First-principles data

r2SCAN meta-GGA gives Ca₂Mg₂Zn₁₅ [R3̄m, no. 166] a C11 of 138 GPa, a C12 of 40.8 GPa, a C13 of 39.5 GPa, a C33 of 136 GPa, a C44 of 37.4 GPa and a C14 of -4.7 GPa.
r²SCAN+rVV10 gives Ba₃La₂Te₆Y [C2/m, no. 12] a C46 of 18.9 GPa.
r2SCAN meta-GGA gives MgRh₄Y [F4̄3m, no. 216] a C11 of 231 GPa, a C12 of 135 GPa and a C44 of 81.6 GPa.
r²SCAN+rVV10 predicts that As₄Ba₂CaIn₂ [C2/m, no. 12] has a C11 of 70.0 GPa, a C12 of 23.7 GPa, a C13 of 22.8 GPa, a C22 of 97.9 GPa, a C23 of 27.9 GPa and a C33 of 83.9 GPa.
r2SCAN meta-GGA predicts that SrNi2 [C2/m] has a C11 of 97.8 GPa, a C12 of 39.3 GPa, a C13 of 50.0 GPa, a C22 of 157 GPa, a C23 of 40.4 GPa and a C33 of 106 GPa.
r2SCAN meta-GGA gives Sm3Cu3Sb4 [I-43d] a C11 of 154 GPa, a C12 of 44.2 GPa and a C44 of 54.2 GPa.
r2SCAN meta-GGA gives K₂Cd(SeO₄)₂·2H₂O [P1̄, no. 2] a C24 of -0.4 GPa, a C25 of -1.4 GPa, a C26 of -1.3 GPa, a C34 of 3.6 GPa, a C35 of 2.3 GPa and a C36 of -11.0 GPa.
r2SCAN meta-GGA predicts that Ti8FeCu3 [P4/mmm] has a C11 of 241 GPa, a C12 of 73.9 GPa, a C13 of 112 GPa, a C33 of 180 GPa, a C44 of 84.0 GPa and a C66 of 49.0 GPa.